| formula | space group | system | theory | remark | result |
|---|---|---|---|---|---|
| CrTe5 | P2/m | - | r²SCAN+rVV10 | - | maximum spin moment within an atomic sphere 3.07 μB |
| Sn<sub>3</sub>ZrO<sub>8</sub> | Pmmm, no. 47 | - | revTPSS | - | calculated energy band gap 1.73 eV |
| amorphous Ta93Ti7 oxide | - | - | r²SCAN+rVV10 | a learned potential made the glass | material density 7.24 g cm⁻³ |
| PdSe | P4<sub>2</sub>/mbc, no. 135 | - | r2SCAN | - | electron polaron coupling constant α 0.066; binding energy of the electron polaron 1.0 meV; electron-polaron mass m<sub>pol</sub> 0.36 m_0; Fröhlich polaron coupling constant for holes 0.117; polaron binding energy for holes 1.8 meV; hole polaron effective mass 1.2 m_0 |
| CuNi<sub>3</sub> | Pmm2, no. 25 | - | r2SCAN | - | DOS at the Fermi level 0.90 per eV per atom |
| Al<sub>8</sub>Y<sub>3</sub>Ca | R3m, no. 160 | - | r2SCAN | - | shear modulus G 60.2 GPa; modulus of elasticity 144 GPa; negative ratio of transverse to axial strain 0.20; D<sub>calc</sub> 3.55 g cm⁻³; B 78.7 GPa; A<sub>U</sub> 0.05 |
| Ba6RuSn2 | Fm-3m | (331) surface | r²SCAN+rVV10 | - | surface energy 0.53 J m-2 |
| In<sub>2</sub>HfSc | P4/mmm, no. 123 | - | r2SCAN | - | CIELAB lightness L* 74; a* (CIELAB colour) 1; CIELAB b* -1; chroma (C*<sub>ab</sub>) 1 |
| ScBa<sub>2</sub>O<sub>3</sub> | Immm, no. 71 | - | HSE06 | - | lowest optical-branch frequency at the BZ center (negative for an imaginary mode) 81.29 cm^-1 |
| MnSr<sub>2</sub>N<sub>3</sub> | P-1, no. 2 | - | r2SCAN | - | mean-field estimate of the ordering temperature 568 K; Θ<sub>CW</sub> -528 K; spin-wave bandwidth 113 meV; maximum spin-wave velocity 53 km s⁻¹; magnon velocity (minimum) 16 km s⁻¹ |
| ordered Ba<sub>0.5</sub>Sr<sub>0.5</sub>Al<sub>2</sub>O<sub>4</sub> | Imm2, no. 44 | - | r²SCAN shifted to the HSE06 gap | - | refractive index at 589 nm for light polarized along a 1.68; refractive index n<sub>b</sub> at 589 nm 1.69; c-axis refractive index at 589 nm 1.67 |
| Pd<sub>2</sub>PtZn | P4/mmm, no. 123 | - | PET-OMAD-S (machine-learned potential) | - | lowest optical-branch frequency at the BZ center (negative for an imaginary mode) 125.1 cm^-1 |
| AgPt<sub>3</sub>Y<sub>4</sub> | Pm, no. 6 | - | r2SCAN | - | CIELAB lightness L* 72; a* (CIELAB colour) 3; CIELAB b* -1; chroma (C*<sub>ab</sub>) 3 |
| CeKCsF<sub>6</sub> | P-31c, no. 163 | - | r2SCAN | - | mean atomic volume 24.5 A^3/atom |
| IrYCaO<sub>6</sub> | P-31c, no. 163 | - | r2SCAN | - | magnitude of the Ir spin magnetic moment with spin-orbit coupling 0.71 μB; net spin moment with SOC 1.83 μB per formula unit |
| MnCuCsBr<sub>6</sub> | P1, no. 1 | - | r²SCAN+U+rVV10 shifted to the HSE06 gap | - | calculated absorption onset energy minus bandgap 0.08 eV; direct optical absorption onset E<sub>onset</sub> at 10 μm⁻¹ 1.49 eV; α<sub>dir</sub>(589 nm) 21 per μm; photovoltaic efficiency limit of a 0.5 μm film from direct optical transitions 31.0 % |
| Ga<sub>4</sub>Pt<sub>3</sub>La | P4/mmm, no. 123 | - | r2SCAN | metallic, and in good metals electrons carry most of the heat | ratio of bulk modulus to shear modulus 5.25; longitudinal sound velocity 3.82 km s⁻¹; v<sub>t</sub> 1.49 km s⁻¹; mean sound velocity v<sub>m</sub> 1.69 km s⁻¹; T<sub>Debye</sub> 188 K; lower limit of lattice thermal conductivity 0.53 W/(m K) |
| I-42d CuGaSe2(110) on Fd-3m Si(110) | - | - | r²SCAN+rVV10 | - | band offset VBM(CuGaSe<sub>2</sub>) − VBM(Si) -0.07 eV |
| UPaSrS<sub>6</sub> | P-31c, no. 163 | - | r²SCAN+rVV10 | - | magnitude of the U spin magnetic moment with spin-orbit coupling 1.06 μB; net spin moment with SOC 0.92 μB per formula unit |
| V<sub>2</sub>Rb<sub>3</sub>Cl<sub>9</sub> | P6<sub>3</sub>/mmc, no. 194 | - | r²SCAN + spin-orbit coupling | - | m<sub>orb</sub>(V) for M ∥ c -0.018 μB; orbital moment of V for a-axis magnetisation -0.037 μB |
| Al<sub>2</sub>PdSr | Cmcm, no. 63 | - | r2SCAN | - | Fermi-level DOS projected onto Sr 4d orbitals (per eV per Sr atom) 0.45; Fermi-level DOS projected onto Pd 4d orbitals (per eV per Pd atom) 0.14; Fermi-level DOS projected onto Al 3p orbitals (per eV per Al atom) 0.43 |
| In<sub>3</sub>Te<sub>2</sub> (0001) | R-3m, no. 166 | - | RPBE | - | surface energy 0.09 J m-2 |
| BeCd<sub>4</sub>Te<sub>5</sub> | Imm2, no. 44 | temperature: 300 | r²SCAN+rVV10 | - | r2SCAN BTE lattice thermal conductivity along c at 300 K 3.17 W/(m K) |
| ordered WS<sub>1.5</sub>Se<sub>0.5</sub> | Cm, no. 8 | +2.4% biaxial strain in the (100) plane | rev-vdW-DF2 | doubtful | CBM effective mass 0.46 m_0 |
| Cd3GeS3Te | Amm2 | - | PBEsol | - | m<sub>h</sub>* (harmonic average over directions) 0.595 m_0 |
| VNO | P2<sub>1</sub>/c, no. 14 | - | HSE06 | - | calculated energy band gap 1.55 eV |
| BeCN<sub>2</sub> | I-42d, no. 122 | point defect V<sub>N</sub> | r²SCAN with HSE06 band edges | further charges may be stable | no. of unpaired e⁻ (charge +1) 0.00; no. of unpaired e⁻ (charge 0) 1 |
| YK<sub>3</sub>Sb<sub>2</sub>O<sub>6</sub> | P-3m1, no. 164 | - | r2SCAN | - | E<sub>hull</sub> 0.0 meV/atom; cohesive energy 4.58 eV/atom; D<sub>calc</sub> 4.04 g cm⁻³; formation energy per atom including spin-orbit coupling -2.175 eV/atom |
| Ga7Te10 | R32 | V substituting for Te (site 4 of 5), 1 in 20 | PBEsol | - | calculated HOMO-LUMO energy gap ΔE<sub>HL</sub> 0.050 eV |
| Pt<sub>2</sub>Pd<sub>4</sub>Sr | I4/mmm, no. 139 | - | r2SCAN | - | imaginary part of the interband dielectric function at 3 eV 10; imaginary part of the interband dielectric function at 5 eV 5.4 |
| amorphous Ta2O5 | - | interstitial O, mean over sites | HSE06 | this method failed its lab check; a learned potential made the glass | ε(+1/0) − E<sub>v</sub> 1.85 eV; E<sub>c</sub> − ε(+1/0) 3.03 eV; ε(0/−1) − E<sub>v</sub> 2.44 eV; E<sub>c</sub> − ε(0/−1) 2.45 eV; ε(−1/−2) − E<sub>v</sub> 1.61 eV; E<sub>c</sub> − ε(−1/−2) 3.28 eV |
| NaLi3Ni4F12 | Im-3 | - | r²SCAN+U | - | E<sub>hull</sub> 28 meV/atom; D<sub>calc</sub> 4.01 g cm⁻³ |